Calculations on Ba2ScAuSi2 (P-4m2) with r2SCAN+rVV10 yield a total spin moment of 0.00 μB per formula unit.